Computed values

| compound | symmetry | functional | remark | result |
|---|---|---|---|---|
| monoclinic PbSbF7 | P2_1/c | DFT (r2SCAN) | - | magnetic moment 0.00 μB per formula unit |
| rhombohedral V3FeO6 | R3 | DFT (PBEsol) | doubtful: it relaxed to a cell whose proportions differ from the given one's by over 8% | magnetic moment 1.00 μB/formula unit |
| tetragonal Na3NbSe4 | P-42_1c | DFT (PBE) | - | net moment per formula unit 0.00 μB |
| TlAlO2 | I-42d | hybrid DFT (HSE06) | - | total magnetic moment 0.00 μB per formula unit |